DFT (r2SCAN) gives monoclinic LaB5O9 (P2_1/c) (at 300 kelvin) a frequency below which heat is carried (50%) of 62 cm-1 and a frequency below which heat is carried (90%) of 281 cm-1. DFT (PBEsol) predicts that monoclinic W6TaHf2 (C2/m) (remark: without LO-TO splitting) has a highest zone-center phonon of 194 cm⁻¹. DFT (r2SCAN) gives hexagonal RhSc2As2 (P6_3/mmc) an electrons per atom (filled shells, Sc 3d) of 1.8, a band centre from the Fermi level (filled shells, Sc 3d) of -2.59 eV, an electrons per atom (filled shells, Rh 4d) of 8.4, a band centre from the Fermi level (filled shells, Rh 4d) of -3.00 eV, an electrons per atom (filled shells, As 4s) of 1.6 and a band centre from the Fermi level (filled shells, As 4s) of -11.62 eV. DFT (r2SCAN) gives tetragonal AgPd4Y5 (P4/mmm) a states at the Fermi level per eV per atom of its element (Y 4d) of 0.71, a states at the Fermi level per eV per atom of its element (Pd 4d) of 0.19 and a states at the Fermi level per eV per atom of its element (Ag 4d) of 0.063. SOGGA11 gives RbMn3Cr2S8 (C2/m) a magnetic moment of 0.88 μB per atom. r2SCAN+rVV10 with HSE06 band edges predicts that Mg vacancy in Ca2MgAs2 (Cmc21) (remark: further charges may be stable) has a unpaired electrons (charge -1) of 1 and a unpaired electrons (charge -2) of 0.00. DFT (r2SCAN) predicts that orthorhombic GaZn3Sc2 (Pmm2) has a mean Bader charge (Sc) of 1.49 e, a mean Bader charge (Zn) of -0.70 e and a mean Bader charge (Ga) of -0.89 e. r2SCAN+rVV10 predicts that tetragonal BaSiAs2 (I-42d) (temperature: 300) has a lattice thermal conductivity along c at 300 K by the Boltzmann equation in r2SCAN of 1.12 W/(m K).